r2SCAN+U shifted to the HSE06 gap predicts that Br6CeCsIn2 (R3) has a static refractive index n(0) of 1.81, an ε_inf of 3.26, a 589 nm refractive index of 1.85, a Δn(λ → ∞) of 0.015, a birefringence at 589 nm of 0.017 and an Abbe coefficient of 23.
HSE06 hybrid DFT predicts that Co3Mn2Pd (Amm2) has a theoretical E_g of 0.00 eV.
r2SCAN meta-GGA gives IK2O6Sc (R-3m) an energy above the convex hull of 30 meV per atom, a cohesive energy of the solid of 4.20 eV per atom, a density of 4.07 g/cm^3 and a formation energy with SOC of -1.790 eV per atom.
r2SCAN meta-GGA gives GeNi3S4 (C2) an electron effective mass along a direction 12° from [10−1] of 1.7 m_e, an electron m* (∥ b) of 2.4 m_e and an effective electron mass at 31° to the ab-plane normal of 5.1 m_e.
r2SCAN with HSE06 band edges predicts that an oxygen self-interstitial in columbite-type magnesium metavanadate (Pbcn) (growth conditions most conducive to defect formation) (remark: further charges may be stable) has a formation energy with the Fermi level at midgap of 3.42 eV.
r2SCAN meta-GGA gives InSc3 (Pmmn) a partial DOS of Sc 3d states at E_F per eV and Sc atom of 0.73, a partial DOS of In 5s states at E_F per eV and In atom of 0.010 and a partial DOS of In 5p states at E_F per eV and In atom of 0.17.
r2SCAN meta-GGA predicts that Ga2IrLaRh (P4/nmm) has a CIELAB lightness L* of 79, an a* coordinate in CIELAB color space of -2, a CIE b* of 1 and a chroma C* of 2.
r2SCAN meta-GGA predicts that CuGa10La2 (I4/mmm) has a mean Bader atomic volume of lanthanum of 23.1 Å3, a mean Bader atomic volume of copper of 14.8 Å3 and a mean Bader atomic volume of gallium of 19.0 Å3.
HSE06 hybrid DFT gives Ca2InO5Sc (Cmc21) a theoretical minimum direct band gap of 4.62 eV and a theoretical energy gap including spin-orbit interaction of 4.31 eV.
r2SCAN+U predicts that ClMn3Na2O14P4Rb (C2/c) has an energy above the convex hull of 0.0 meV per atom and a density of 3.37 g/cm^3.
DFT (PBEsol) predicts that Ni12PtSb3 (P4/mmm) has a density of electronic states g(E) within roughly 0.4 eV on either side of the Fermi level of 1.167 states/eV per atom.
HSE06 hybrid DFT predicts that Cl as an interstitial at the interface of NiGe(001) on Ge(001) (1.03×10¹⁴ per cm²) (remark: another sort of site lies lower; the Fermi level reaches a band edge; an idealized interface; the same calculation in r2SCAN failed its lab check) has an electron barrier height of 0.75 eV and a hole Schottky barrier height of -0.01 eV.
r2SCAN+rVV10 with HSE06 band edges predicts that Pnma YF3(010) on Fm-3m BaF2(110) has a barrier height for holes going from the film to the substrate of 0.0500 eV and a barrier height for electrons going from the substrate to the film of 1.53 eV.
r2SCAN meta-GGA gives HfNi7As2 (I4/mmm) a n(As 4p) per atom summed over filled states of 3.9 and an occupied As 4p band center relative to the Fermi level of -5.27 eV.
HSE06 hybrid DFT gives ilmenite-type cadmium metastannate ([1-100] axis strained uniaxially by +2.4%) a volume per atom of 13.1 Å³ per atom.
r2SCAN meta-GGA predicts that Ir7Mn (Fm-3m) has a volume per atom of 14.1 Å³ per atom.
r2SCAN shifted to the HSE06 gap predicts that CsF5Pd2 (Imma) has a theoretical absorption onset relative to the band gap of 0.14 eV, a direct-transition absorption onset at α = 10 × 10⁴ cm⁻¹ of 3.80 eV, an absorption coefficient at 589 nm from direct transitions of 0.00 per μm and a theoretical maximum power conversion efficiency of a 0.5 μm thick solar cell from direct absorption of 7.0 %.
r2SCAN meta-GGA predicts that the dizirconium silicide(312) surface (I4/mcm) has a WF of 3.69 eV.
r2SCAN+rVV10 gives C11H17N5S2 (P-1) a bulk modulus of 12 GPa.
r2SCAN meta-GGA gives AcCs3F7 (Cm) an energy above the convex hull of 92 meV per atom, a cohesive energy of the solid of 4.25 eV per atom, a density of 4.41 g/cm^3 and a formation energy with SOC of -3.181 eV per atom.
r2SCAN+rVV10 gives SrInBi (Pnma) a solar-weighted absorptance of an optically thick sample of 55 %, a light transmittance τ_v of a 10 nm layer of 22 %, a width of the hyperbolic region of 0.00 eV and an avg. Im ε_inter for λ from 800 to 2500 nm of 10.
r2SCAN meta-GGA predicts that Ge4Ni4Sr3 (I-43m) has an unscreened Drude plasma frequency ħω_p of 2.54 eV, a lowest bulk plasmon energy of 13.95 eV, a negative of the ratio of the real to the imaginary part of the permittivity at 633 nm of 0.27, a solar-weighted absorptance of an optically thick sample of 46 %, a light transmittance τ_v of a 10 nm layer of 33 % and an avg. Im ε_inter for λ from 800 to 2500 nm of 35.
r2SCAN meta-GGA gives BaSc2(P2O7)2 (P-1) an elastic modulus c11 of 135 GPa, an elastic modulus c12 of 32.3 GPa, an elastic modulus c13 of 7.8 GPa, an elastic modulus c22 of 136 GPa, an elastic modulus c23 of 4.4 GPa and an elastic modulus c33 of 88.2 GPa.
PET-OMat-S (machine-learned potential) gives N3Nb2Ti (Immm) (+3% biaxial strain in (100), no Poisson relaxation) an energy relative to the unstrained structure of 36.23 meV per atom and a mean in-plane stress σ_∥ (positive = tensile) of 16.70 GPa.
r2SCAN shifted to the HSE06 gap predicts that NaNdO2 (I41/amd) has an index of refraction at 589 nm for light polarized perpendicular to the c-axis of 1.89 and a c-axis refractive index at 589 nm of 1.92.
r2SCAN meta-GGA predicts that Bi2Rh2Y (Pmmn) has a n(Bi 6p) per atom summed over filled states of 3.2 and an occupied Bi 6p band center relative to the Fermi level of -3.58 eV.
r2SCAN+rVV10 predicts that BeBr4Cs2 (Pnma) has an energy above the convex hull of 0.0 meV per atom, a cohesive energy of the solid of 3.38 eV per atom and a density of 4.09 g/cm^3.
B3LYP gives O15SeZn16 (Cm) a volume per atom of 12.8 Å³ per atom.
r2SCAN meta-GGA gives GeN4SnZn2 (Pmn21) a one-dimensional r.m.s. amplitude of vibration of zinc atoms at 0 K of 0.040 Å, a one-dimensional r.m.s. amplitude of vibration of tin atoms at 0 K of 0.031 Å, a one-dimensional r.m.s. amplitude of vibration of germanium atoms at 0 K of 0.033 Å and a one-dimensional r.m.s. amplitude of vibration of nitrogen atoms at 0 K of 0.050 Å.
r2SCAN meta-GGA gives Ba2NiRhZn6 (R-3m) a d_NN(Ni–Zn) of 2.37 Å, a d_NN(Rh–Zn) of 2.46 Å and a d_NN(Ba–Zn) of 3.38 Å.
LAK predicts that rock-salt ytterbium monoselenide (Fm-3m) has an aggregate shear modulus of 41.7 GPa, an aggregate Young's modulus of 99.9 GPa, a Poisson coefficient ν in the isotropic approximation of 0.197, a single-crystal elastic constant C11 of 136 GPa, a single-crystal elastic constant C12 of 14.7 GPa and a single-crystal elastic constant C13 of 14.7 GPa.
r2SCAN with HSE06 band edges predicts that a missing copper atom in sulvanite-type copper tantalum sulfide (P-43m) (growth conditions most conducive to defect formation) has a defect formation energy ΔH_D,q (q = 0, E_F = E_V) of 1.16 eV and a defect formation energy ΔH_D,q (q = -1, E_F = E_V) of 1.37 eV.